In3GaAs2Sb2 in Pmm2 by GAM => cell volume V 264.1 Å³, number of atoms in the cell 8, volume per atom 33.01 Å³
Ca4NpN4 in C2/m by r²SCAN => cell volume V (Z = 2) 304.6 Å³
CuHg2AlSe3S in #8 by r²SCAN => cell volume V 390.7 Å³, number of atoms in the cell 16
TiPdGe in F-43m by r²SCAN => cell volume V (12 atoms) 207.1 Å³
LiMgFeF6 in #149 by r2SCAN+U => cell volume V (Z = 1) 99.63 Å³, volume per atom 11.07 Å³
CaIr2Pb7 in #139 by r2SCAN+rVV10+SOC => cell volume V 513.7 Å³, number of atoms in the cell 20
CoAl in P213 by EAM (force field) => cell volume V 111.7 Å³, number of formula units Z 4, volume per atom 13.96 Å³
GeHf3C3Sn in #38 by r²SCAN => cell volume V (Z = 2) 296.3 Å³, volume per atom 18.52 Å³
HfTiGe in I4/mmm by r²SCAN => cell volume V (Z = 4) 212.8 Å³
SiGe in P3m1 by vdW-DF-cx => cell volume V (6 atoms) 132.4 Å³
Cd2(SeO3)F2 in #62 by r²SCAN => cell volume V 480.3 Å³, number of formula units Z 4
C49 TiSi2 by GGA-PBE => cell volume V (12 atoms) 172.7 Å³
Mg5Rh(CN2)6 in C2/m by r²SCAN => cell volume V (Z = 2) 522.2 Å³, volume per atom 10.88 Å³
Mn4IrCo6Si6 in #229 by GGA-PBE => cell volume V (34 atoms) 414.8 Å³
BAlN2 in #115 by DFT-LDA => cell volume V 31.53 Å³, number of atoms in the cell 4
B2 RhAl in #221 by vdW-DF3-opt2 => cell volume V (2 atoms) 26.60 Å³